DFT results

Calculations on NH4PbI3 in Pnma with DFT-HSE06 yield a computed direct band gap of 3.18 eV, a computed energy gap including spin-orbit interaction of 2.44 eV and a computed lowest direct energy gap with spin–orbit effects of 2.46 eV.
Calculations on Li2SmErSe4 in P2/m, no. 10 with DFT-r2SCAN (remark: 4f levels left out) yield a computed direct band gap of 1.89 eV.
Calculations on Cs3CrBr6 in P21/c, no. 14 with r²SCAN+U+rVV10 yield a computed direct band gap of 2.45 eV.
Calculations on Ge3TeSe2 in P3m1, no. 156 with DFT-HSE06 yield a computed direct band gap of 0.90 eV.
Calculations on MgIn2S4 in P-1, no. 2 with DFT-HSE06 yield a computed direct band gap of 2.79 eV and a computed energy gap including spin-orbit interaction of 2.66 eV.
Calculations on CsIrF6 in P-1, no. 2 with DFT-HSE06 yield a computed direct band gap of 2.00 eV.
Calculations on NaInGaI3 in P21/m with r²SCAN+rVV10 yield a computed direct band gap of 1.55 eV and a computed energy gap including spin-orbit interaction of 1.41 eV.
With DFT-r2SCAN, we obtain for RbNa3Li12Si4O16 in I4/m, no. 87 a computed direct band gap of 5.68 eV.
Calculations on Cu2InSbS4 in Cm, no. 8 with DFT-HSE06 yield a computed direct band gap of 1.49 eV.
With HSE06 with spin-orbit coupling, we obtain for cubic Cu3N (at the r²SCAN equilibrium geometry) a computed direct band gap of 1.60 eV. As measured, Cu3N (Pm-3m) has a smallest direct gap of 1.79 eV (direct Tauc gap, N-rich film sputtered in pure N2 at 3.5 Pa, surface oxidised, transmission).
With DFT-HSE06, we obtain for Al2CrS4 in I-4, no. 82 a computed direct band gap of 2.54 eV.
Calculations on V2P4S13 in P-1, no. 2 with DFT-HSE06 yield a computed direct band gap of 2.38 eV.
Calculations on Ca2YMoO6 in C2/m with DFT-HSE06 yield a computed direct band gap of 1.72 eV.
Calculations on InTaTeO5(TeO3) in Pca21, no. 29 with DFT-HSE06 yield a computed direct band gap of 3.89 eV, a computed energy gap including spin-orbit interaction of 3.86 eV and a computed lowest direct energy gap with spin–orbit effects of 3.86 eV.
Calculations on C27H33N3O5 in P1, no. 1 with DFT-HSE06 yield a computed direct band gap of 3.83 eV and a computed energy gap including spin-orbit interaction of 3.83 eV.
Calculations on SrZnMnF6 in P312, no. 149 with DFT-HSE06 yield a computed direct band gap of 4.83 eV.
With DFT-HSE06, we obtain for C14H32Gd2O28 in P-1, no. 2 a computed direct band gap of 5.74 eV.
Calculations on Ba3MgW2O9 in C2, no. 5 with DFT-HSE06 yield a computed direct band gap of 0.86 eV.
Calculations on KLi2As in Pmmn with GW (G0W0 from r²SCAN) yield a computed direct band gap of 1.91 eV, a QP weight at the VBM of 0.75, a Z(CBM) of 0.79, a computed energy gap including spin-orbit interaction of 1.90 eV and a computed lowest direct energy gap with spin–orbit effects of 1.90 eV.
With DFT-HSE06, we obtain for C12H12O4 in P21, no. 4 a computed direct band gap of 2.81 eV and a computed energy gap including spin-orbit interaction of 2.81 eV.
With DFT-HSE06, we obtain for Y4MnOS6 in P63mc a computed direct band gap of 3.26 eV.
With DFT-HSE06, we obtain for La3NBr6 in Pbca, no. 61 a computed direct band gap of 4.30 eV and a computed energy gap including spin-orbit interaction of 4.26 eV.
With DFT-HSE06, we obtain for Na3BeH5 in I4/mcm, no. 140 a computed direct band gap of 5.62 eV.
With DFT-HSE06, we obtain for V9O22 in P21, no. 4 a computed direct band gap of 1.96 eV.